First-principles data

crystal	symmetry	case	theory	remark	result
KNa2GaO3	Pnma	at 300 K	DFT-r2SCAN	-	median mean free path (MFP) of heat-conducting phonons 12 nm; median v_g (heat carriers) 2.9 km/s; median lifetime of the phonons responsible for heat conduction 4.6 ps
BaLa2Mn	R3m, rhombohedral	-	PBEsol+DMFT	-	calculated energy band gap 0.00 eV
BaCuIn3	I4mm, tetragonal	-	DFT-r2SCAN	-	ρ_a(300 K) 14 uOhm cm; electrical resistivity along the c axis at 300 K 20 uOhm cm
C2CeSi(100) slab	I-42d, tetragonal	-	DFT-r2SCAN	-	surface energy 1.40 J/m²
AlAu2CaGa	I-4m2, tetragonal	-	PBEsol+D3(BJ)	-	DOS within ~0.2 eV of E_F 0.460 states/eV per atom
Ca2Cu3Ga4In	P-4m2, tetragonal	-	DFT-r2SCAN	-	G 33.0 GPa; elastic modulus (E) 86.2 GPa; transverse contraction ratio 0.31; D_calc 5.92 g/cc; bulk modulus 73.5 GPa; universal anisotropy factor A_U 0.33
B6Ho2Ru	Pbam, orthorhombic	-	DFT-r2SCAN	-	optical absorption per unit volume of a small spherical particle in water between 400 and 700 nm 11 μm²/μm³; optical absorption per unit volume of a small spherical particle in water between 700 and 1350 nm 2.9 μm²/μm³
C12H10Cl2HgN2O4	P-1, triclinic	-4.5% biaxial strain parallel to (001), zero out-of-plane strain	rVV10	-	calculated direct band gap 1.951 eV
ScPt5Pb2	I4/mmm	-	PET-OMAD-S (machine-learned potential)	-	Hill-averaged shear modulus G_H 32.67 GPa; Hill-averaged Young's modulus 84.12 GPa; C11 157.0 GPa; C12 88.35 GPa; C13 40.01 GPa; C33 55.88 GPa
4H-CSi	-	boron–carbon defect pair (B_Si–C_i)	DFT-HSE06	-	pairing energy for (B_Si–C_i)^+ formed from B_Si^- + C_i^2+ (> 0 is attractive) 4.10 eV; pairing energy for (B_Si–C_i)^0 formed from B_Si^- + C_i^+ (> 0 is attractive) 3.29 eV; pairing energy for (B_Si–C_i)^- formed from B_Si^- + C_i^0 (> 0 is attractive) 2.17 eV
Ba2CN2Br2	C2/m	-1% biaxial strain in the (001) plane	DD-RSH-CAM+SOC	-	calculated direct band gap 6.657 eV
tetragonal LaOF(100)/cubic InSb(110)	-	-	r2SCAN+rVV10	-	ideal work of separation 0.40 J/m²; shortest interatomic distance across the interface 2.10 Å; interface dipole Δ -1.52 eV
Sb5Se8(001) slab	F-43m, cubic	film 5.8 angstroms in thickness	r2SCAN+D4+SOC	doubtful: it includes the strain energy of another functional's geometry	surface energy 0.17 J/m²
La5RuSn2	Pbam, orthorhombic	-	r2SCAN+rVV10	-	G 25 GPa; elastic modulus (E) 64 GPa
Br6KNa3Rb2	C2/m, monoclinic	-	r2SCAN+rVV10	-	E_f -1.87 eV atom⁻¹
In3La2Rh2	C2/m, monoclinic	-	DFT-r2SCAN	-	E_f -0.74 eV atom⁻¹
K2O8P2Zr	P-3, trigonal	-	G₀W₀@r2SCAN	-	calculated G0W0 band gap 8.23 eV
Co8Mn4Ta3V	Pm-3m, cubic	-	PBEsol+DMFT	-	largest persistent d-electron local moment in the paramagnet 3.504 μ_B; largest equal-time local magnetic moment of any d shell 3.671 μ_B
AgIn2La	Cmcm, orthorhombic	-	DFT-r2SCAN	-	optical absorption per unit volume of a small spherical particle in water between 400 and 700 nm 15 μm²/μm³; optical absorption per unit volume of a small spherical particle in water between 700 and 1350 nm 4.2 μm²/μm³
CaFeO4	I41/a, tetragonal	-	DFT-r2SCAN	-	hole effective mass (harmonic mean over directions) 3.719 mₑ; maximum site-projected spin moment 1.326 μ_B
BaS3	Aea2, orthorhombic	under uniaxial strain of +2.4% in the [010] direction, other dimensions fixed	DFT-r2SCAN	-	frequency of the lowest Γ-point optical mode (negative values denote imaginary frequencies) 44.60 cm-1; direction-averaged optical dielectric constant 4.431; zero-frequency electronic refractive index (directional average) 2.105
C3H12NNaO8P2	P-1	-	r2SCAN+rVV10	-	single-crystal elastic constant C44 15.1 GPa; single-crystal elastic constant C55 12.7 GPa; single-crystal elastic constant C66 17.2 GPa; single-crystal elastic constant C14 1.7 GPa; single-crystal elastic constant C15 2.3 GPa; single-crystal elastic constant C16 -0.2 GPa
Zr3Ti2	C2/c	-	DFT-r2SCAN	-	optical absorption per unit volume of a small spherical particle in water between 400 and 700 nm 12 μm²/μm³; optical absorption per unit volume of a small spherical particle in water between 700 and 1350 nm 3.7 μm²/μm³
Al2Cu2IrPdTi2	P-4m2, tetragonal	-	DFT-r2SCAN	-	shortest Ti–Cu distance 2.61 Å; shortest Ti–Ir distance 2.61 Å; shortest Cu–Al distance 2.63 Å; shortest Ir–Al distance 2.63 Å; shortest Pd–Al distance 2.63 Å